Simulation summary

compound; symmetry; functional; result
KMgBi; P4/nmm; r²SCAN+rVV10; volume of the conventional unit cell (6 atoms) 197.9 Å³
Mg2Al5; I4/mmm; SevenNet-l3i5 (machine-learned potential); "volume of the conventional unit cell 252.5 Å³; number of formula units Z 2"
Pd4In3Sn2Sb; P3m1; SevenNet-l3i5 (machine-learned potential); "volume of the conventional unit cell 220.5 Å³; number of formula units Z 1"
K4TlInCl6; C2/m; DFT-HSE06; "volume of the conventional unit cell 784.9 Å³; number of atoms in the cell 24"